First-principles data

Q: What does r²SCAN shifted to the HSE06 gap give for Ba3ThF10 (space group Cmcm)?
A: The static index of refraction (electronic only) is 1.54, the electronic contribution to the dielectric constant is 2.38, the RI at 589 nm is 1.55, the birefringence in the long-wavelength limit is 0.014, the birefringence at 589 nm is 0.014 and the ν$_d$ is 90.

Task: estimate the r²SCAN+rVV10 shifted to the HSE06 gap result for tetragonal Tl$_2$TeI$_2$Br$_4$ (space group I4/m).
Answer: static index of refraction (electronic only) 2.58, electronic contribution to the dielectric constant 6.65, RI at 589 nm 2.95, birefringence in the long-wavelength limit 0.220, birefringence at 589 nm 0.512 and direct-transition absorption onset at α = 1 × 10⁴ cm⁻¹ 2.61 eV

Task: estimate the r²SCAN+rVV10 shifted to the HSE06 gap result for monoclinic RbTlCdO$_2$ (space group C2/m).
Answer: static index of refraction (electronic only) 2.12, electronic contribution to the dielectric constant 4.51, RI at 589 nm 2.31, birefringence in the long-wavelength limit 0.100, birefringence at 589 nm 0.231 and direct-transition absorption onset at α = 1 × 10⁴ cm⁻¹ 2.35 eV